TaAsO4 (Pc) was studied in r2SCAN, where its mean atoms-in-molecules (AIM) basin volume for Ta equals 9.5 Å^3, its mean atoms-in-molecules (AIM) basin volume for As equals 13.3 Å^3 and its mean atoms-in-molecules (AIM) basin volume for O equals 13.7 Å^3. Within r2SCAN+rVV10, AgZnInTe3 (Cm, No. 8) is found to have a largest principal value of the r2SCAN BTE lattice thermal conductivity tensor at 300 K of 2.67 W m-1 K-1. orthorhombic lithium hexafluoroferrate was studied in r2SCAN+U, where its electric field gradient Vzz at Fe equals 2.01 ×10²¹ V/m² and its quadrupole asymmetry parameter for iron equals 0.45. Within r2SCAN, La2Ni4IrSn3 (P-4m2) is found to have a saturation magnetization of 0.063 T and a spin polarization of the density of states at the Fermi level of -17 %. Ga5Al2As5Sb2 (R3m) was studied in r2SCAN, where its average volume per atom equals 25 Å^3/atom. Within PBEsol, TiMoC2 (R-3m, No. 166) is found to have a ΔEf of -0.5 eV/atom. Within PBEsol, a Sc-on-Y substitution (Sc_Y) in CrB-type yttrium monosilicide (1/16 substitution) is found to have a density of states within about 0.4 eV of the Fermi energy of 0.543 states/eV per atom. Within r2SCAN, chalcopyrite-type zinc silicon phosphide is found to have a max. EO coefficient rij of 2.56 pm/V, a maximum electro-optic figure of merit n³r of 74.9 pm/V and a highest n³r normalized by the relative permittivity in the field direction of 6.67 pm/V. NbNiCuZn (F-43m) was studied in r2SCAN, where its elastic constant C11 equals 217 GPa, its elastic constant C12 equals 165 GPa and its elastic constant C44 equals 96.7 GPa. Y4Rh2Pd (R-3m, No. 166) was studied in r2SCAN, where its electric field gradient Vzz at Rh equals -1.23 ×10²¹ V/m², its quadrupole asymmetry parameter for rhodium equals 0.00, its electric field gradient Vzz at Pd equals -0.69 ×10²¹ V/m², its quadrupole asymmetry parameter for palladium equals 0.00, its abs(CQ) for Pd equals 11.0 MHz and its highest nuclear quadrupole resonance frequency of palladium equals 3.31 MHz. Y3IrAg (Fmmm, No. 69) was studied in r2SCAN, where its yttrium 4d density of states at the Fermi energy per eV per yttrium atom equals 0.78, its iridium 5d density of states at the Fermi energy per eV per iridium atom equals 0.20 and its silver 4d density of states at the Fermi energy per eV per silver atom equals 0.063. Within r2SCAN, Ra2LuNpO6 (Fm-3m, No. 225) is found to have a shortest Np–O distance of 2.15 Å, a shortest Lu–O distance of 2.21 Å and a shortest Ra–O distance of 3.08 Å. Fe2HfF8 (I-42m, No. 121) was studied in r2SCAN+U and HSE06, where its optical permittivity ε_opt equals 2.48, its lattice contribution to the permittivity ε_latt equals 7.96, its refractive index n equals 1.57, its refractive index anisotropy (Δn) equals 0.008, its below-bandgap Fresnel reflectance equals 0.050 and its optical polarizability equals 10.2 Å³ per formula unit. Within r2SCAN with spin–orbit coupling, electron transport in ordered Bi2Se1.5S1.5 (Pmc21, No. 26) (remark: The undoped crystal's own electrons and holes change the coefficient by 10 μV/K or more up to 10¹⁸ per cm³ at 900 K, and the second set's often at heavier doping and lower temperature too. Those values hang on the gap, and on giving electrons and holes the same relaxation time. r2SCAN usually makes a gap too narrow. HSE06 gives these bands a gap of 1.11 eV) is found to have a thermopower at 600 K for a doping level of 1e+18 cm⁻³ of -578 μV K⁻¹, a thermopower at 600 K for a doping level of 1e+19 cm⁻³ of -381 μV K⁻¹, a thermopower at 600 K for a doping level of 1e+20 cm⁻³ of -188 μV K⁻¹ and a thermopower at 600 K for a doping level of 1e+21 cm⁻³ of -51 μV K⁻¹. Mg8IrPd2 (Immm, No. 71) was studied in r2SCAN, where its volume-normalized absorption cross section of a small nanosphere in water (400–700 nm) equals 22 μm²/μm³ and its volume-normalized absorption cross section of a small nanosphere in water (700–1350 nm) equals 4.0 μm²/μm³. Within r2SCAN, HfFePt2 (P4/mmm, No. 123) is found to have a K0 of 205 GPa.